crystal	symmetry	functional	result
orthorhombic Co<sub>3</sub>Zn<sub>5</sub>	Cmmm	DFT (r2SCAN)	unit cell volume 199.8 Å³; number of formula units Z 2
Ag3Au	Fm-3m	PET-OMAD-S (machine-learned potential)	unit cell volume (16 atoms) 268.7 Å³
orthorhombic boron nitride (BN)	Fmm2	rev-vdW-DF2	unit cell volume 71.58 Å³; number of formula units Z 4; volume per atom 8.947 Å³
rhombohedral Ba<sub>2</sub>Cd<sub>2</sub>P	R-3m	DFT (r2SCAN)	unit cell volume (hexagonal axes) 502.5 Å³; number of formula units Z 3
CsFeInF6	C2	r2SCAN+U	unit cell volume 354.2 Å³; number of formula units Z 2
fergusonite lanthanum niobate	-	DFT (r2SCAN)	unit cell volume 334.8 Å³; number of atoms in the cell 24
body-centered cubic metallic lithium	-	DFT-PBEsol	unit cell volume (2 atoms) 40.21 Å³
tetragonal TaTiC<sub>2</sub>	P4/mmm	MACE-MPA-0 (machine-learned potential)	unit cell volume 42.69 Å³; number of atoms in the cell 4; volume per atom 10.67 Å³
ZrSiC2	P63mc	PET-MAD-S 1.6 (machine-learned potential)	unit cell volume (Z = 2) 107.6 Å³
GaSiO3	P-31m	DFT (r2SCAN)	unit cell volume (Z = 2) 115.0 Å³
cubic K<sub>2</sub>TaSbO<sub>6</sub>	Fm-3m	PBE+U	unit cell volume (Z = 4) 526.7 Å³
trigonal PbAs<sub>2</sub>O<sub>6</sub>	P-31m	RPBE	unit cell volume 124.7 Å³; number of formula units Z 1